## luzonite-type As4GaIn3 (space group P-43m), antisite As on the In sublattice
r2SCAN+rVV10 with HSE06 band edges results
remark: further charges may be stable
trap level Et − Ev (2+/1+): 0.32 eV
trap depth Ec − Et (2+/1+): 0.26 eV

## Al2As2Ga2O9 (space group Pbam), Ge on the As site
r2SCAN with HSE06 band edges results
trap level Et − Ev (1+/0): 1.14 eV
trap depth Ec − Et (1+/0): 3.86 eV
trap level Et − Ev (0/1-): 2.13 eV
trap depth Ec − Et (0/1-): 2.87 eV

## MgO5Se2 (space group Pbcn), Cl on the O site, site 4c at 0 0.43 0.25
HSE results
remark: further charges may be stable
trap level Et − Ev (1+/0): 2.52 eV
trap depth Ec − Et (1+/0): 1.87 eV
trap level Et − Ev (0/1-): 2.60 eV
trap depth Ec − Et (0/1-): 1.79 eV

## SrCuSF (space group P4/nmm), Cl on S's site
r2SCAN with HSE06 band edges results
trap level Et − Ev (1+/1-): 2.23 eV
trap depth Ec − Et (1+/1-): 0.64 eV

## CoP3 (space group Im-3), Ge on the P site
r2SCAN with HSE06 band edges results
trap level Et − Ev (0/1-): 0.01 eV
trap depth Ec − Et (0/1-): 0.18 eV

## Ca2O4Pd (space group Pbam), Li on the Ca site
r2SCAN with HSE06 band edges results
remark: further charges may be stable
trap level Et − Ev (0/1-): 0.47 eV
trap depth Ec − Et (0/1-): 1.97 eV

## low quartz (O2Si), C on the O site complexed with Hf on the Si site
PBE0 results
remark: C_O–Hf_Si(+3) has rearranged away from the named sites; C_O–Hf_Si(+3) may not be converged; C_O–Hf_Si(+2) may not be converged; the host may rearrange around C_O–Hf_Si(+2); the host may rearrange around C_O–Hf_Si(+3)
trap level Et − Ev (3+/2+): 1.30 eV

## GaInO4Zn (space group P2/m), interstitial F, an ordered alloy
r²SCAN results
remark: F_i(+1) can rearrange into a lower defect; F_i can rearrange into a lower defect
trap level Et − Ev (2+/1+): -0.39 eV
trap level Et − Ev (1+/0): -0.15 eV